Calculated properties

trirutile Ta2CoO6; r2SCAN+U; volume of the conventional unit cell (Z = 2) 206.6 Å³; volume per atom 11.48 Å³
FeCo4 in R-3m; r²SCAN; volume of the conventional unit cell (hexagonal axes, 15 atoms) 165.4 Å³